Within hybrid DFT (HSE06), Cr replacing vanadium (next to 12 V and 2 Zn) in ZnV8 in I4/mmm, tetragonal (1 out of 24) (remark: doubtful: the cells may differ in a second way, such as a distortion that only some of them made, so their differences needn't come from the stated change) is found to have a DOS within ~0.4 eV of EF of 0.769 states/eV per atom. Within EV93, Fe replacing vanadium in Pt2VS6 in P-3m1, trigonal (1 out of 4) is found to have a DOS within ~0.4 eV of EF of 0.348 states/eV per atom, a spin polarization near EF of 31.06 %, a total spin magnetic moment of the cell of 5.686 μ_B and a maximum site-projected spin moment of 2.590 μ_B. Within DFT (LDA), Na replacing Hf in Nb2HfC2 in C2/m, monoclinic (1 out of 7) is found to have a DOS within ~0.4 eV of EF of 0.429 states/eV per atom. GaInAg2Sr12 in Cmmm, orthorhombic was studied in DFT (PBEsol), where its DOS within ~0.4 eV of EF equals 0.955 states/eV per atom. Within SOGGA, Nb11W in Immm is found to have a DOS within ~0.4 eV of EF of 1.327 states/eV per atom. Ni8Co3 in C2/m, monoclinic was studied in DFT (LDA), where its DOS within ~0.4 eV of EF equals 1.357 states/eV per atom, its spin polarization near EF equals -64.95 % and its maximum site-projected spin moment equals 1.649 μ_B. BaGe2 in P6/mmm was studied in OFR2 (remark: doubtful), where its DOS within ~0.4 eV of EF equals 0.545 states/eV per atom. Within HSE12s, Ag14IrCo in Cmmm, orthorhombic is found to have a DOS within ~0.4 eV of EF of 0.271 states/eV per atom, a spin polarization near EF of -0.35 % and a maximum site-projected spin moment of 2.049 μ_B. Within DFT (PBEsol), AlInB2Sb2P2 in Pmm2, orthorhombic is found to have a DOS within ~0.4 eV of EF of 0.327 states/eV per atom, a VRH shear modulus G of 17.99 GPa, an E_Hill of 50.19 GPa, a highest Γ-point phonon frequency of the simulation cell of 722.4 cm^-1, a νH of 0.395 and a longitudinal wave speed cL in a polycrystal of 4.571 km s⁻¹. Within HSE06+D3(BJ), NbW3S8 in Pm is found to have a DOS within ~0.4 eV of EF of 0.195 states/eV per atom. WGe2 (tungsten digermanide) in P6_222, hexagonal was studied in SCAN, where its DOS within ~0.4 eV of EF equals 0.244 states/eV per atom. Ga3AlCr in R-3m, rhombohedral was studied in SCAN (remark: doubtful), where its DOS within ~0.4 eV of EF equals 0.182 states/eV per atom.